Calculated properties

RPBE gives the trigonal NiAuIn2 (10-10) surface (P-3m1) (remark: relaxed again to a volume 9% larger than its try's) a DFT-RPBE CO adsorption energy of -0.84 eV, a DFT-RPBE COOH adsorption energy of -0.17 eV and a ΔE_CO* − ΔE_COOH* calculated with RPBE of -0.68 eV.